Formula; Symmetry; Method; Result
Ga2Pb; P-3m1; DFT (PBEsol); "volume of the conventional unit cell 68.44 Å³; number of atoms in the cell 3; volume per atom 22.81 Å³"
orthorhombic Hf2MoTiO8; C222; DFT (PBEsol); "volume of the conventional unit cell 307.8 Å³; number of atoms in the cell 24"
FeBeSi; P4/nmm; r2SCAN meta-GGA; volume of the conventional unit cell (6 atoms) 59.40 Å³
In2Si; Fm-3m; WC; "volume of the conventional unit cell 293.7 Å³; number of atoms in the cell 12"
monoclinic CuInW2O8; C2/c; SevenNet-0+D3(BJ) (machine-learned potential); volume of the conventional unit cell (48 atoms) 573.1 Å³
rhombohedral Zr3Pb2C2; R-3m; r2SCAN meta-GGA; "volume of the conventional unit cell (hexagonal axes) 390.6 Å³; number of formula units Z 3"
Ba6Ti3Te2O18; Cm; r2SCAN meta-GGA; "volume of the conventional unit cell (58 atoms) 797.5 Å³; volume per atom 13.75 Å³"
tetragonal Sc2In2As3N; I4/mmm; PBEsol+SOC; "volume of the conventional unit cell 309.9 Å³; number of formula units Z 2"
orthorhombic TiNb2Ge6; C222; SG4; "volume of the conventional unit cell (18 atoms) 281.8 Å³; volume per atom 15.66 Å³"
cubic arsenic (As); Pm-3m; DFT-LDA; "volume of the conventional unit cell 19.23 Å³; number of atoms in the cell 1; volume per atom 19.23 Å³"
cubic HfCuRhIn; F-43m; DFT (PBEsol); volume of the conventional unit cell (Z = 4) 259.8 Å³
orthorhombic SrCaSn; Pnma; r²SCAN+rVV10; "volume of the conventional unit cell 413.9 Å³; number of formula units Z 4"
BaZrIn6; P4/mmm; PET-MAD-S 1.6 (machine-learned potential); "volume of the conventional unit cell 208.5 Å³; number of formula units Z 1"
trigonal Ti2S3Se; P3m1; PBE+D3(BJ); "volume of the conventional unit cell 114.0 Å³; number of formula units Z 1; volume per atom 19.00 Å³"
ilmenite-type calcium metastannate; -; HSEsol; volume of the conventional unit cell (hexagonal axes, 30 atoms) 390.6 Å³
monoclinic BaSr2MgTe4; P2/m; rMS-RPBEl; "volume of the conventional unit cell 302.1 Å³; number of formula units Z 1"
monoclinic ZrV2S2Se4; C2; rVV10; "volume of the conventional unit cell 389.8 Å³; number of atoms in the cell 18"
MnFeOs3; Cmcm; r2SCAN meta-GGA; "volume of the conventional unit cell 265.2 Å³; number of formula units Z 4"
tetragonal CdY2Ag; P4/mmm; DFT-LDA; "volume of the conventional unit cell 92.20 Å³; number of formula units Z 1"
tetragonal NaPt4Si4; I422; r2SCAN meta-GGA; "volume of the conventional unit cell (18 atoms) 317.9 Å³; volume per atom 17.66 Å³"
monoclinic vanadium disulfate (V(SO4)2); C2/m; r²SCAN+U+rVV10; volume of the conventional unit cell (22 atoms) 273.5 Å³
orthorhombic ordered In0.6Al0.4N; Imm2; DFT (PBEsol); volume of the conventional unit cell (20 atoms) 265.1 Å³
Y4Ge2Br3Cl; Cm; rVV10; "volume of the conventional unit cell 573.1 Å³; number of formula units Z 2"
orthorhombic Cr3B4; Immm; DFT (PBE); "volume of the conventional unit cell 111.6 Å³; number of atoms in the cell 14; volume per atom 7.973 Å³"
trigonal B5Al3N8; P3m1; r2SCAN meta-GGA; volume of the conventional unit cell (Z = 1) 121.7 Å³
rhombohedral CdAt2; R-3m; DFT-LDA; volume of the conventional unit cell (hexagonal axes, Z = 6) 666.1 Å³
rhombohedral Au3SI; R3m; rev-vdW-DF2; volume of the conventional unit cell (hexagonal axes, Z = 3) 418.5 Å³
Ti3Rh2CoAl3; P-62m; r²SCAN+rVV10; volume of the conventional unit cell (9 atoms) 130.2 Å³
tetragonal Ta3Ru5B2; P4/mbm; r2SCAN meta-GGA; volume of the conventional unit cell (Z = 2) 264.2 Å³
orthorhombic RbTmBeS3; Cmcm; r2SCAN meta-GGA; "volume of the conventional unit cell 577.2 Å³; number of formula units Z 4"
Fe2PaVO8; I-4m2; r²SCAN+U; "volume of the conventional unit cell 287.5 Å³; number of atoms in the cell 24"
cubic Ca3PdN; Pm-3m; r2SCAN meta-GGA; "volume of the conventional unit cell 108.9 Å³; number of formula units Z 1"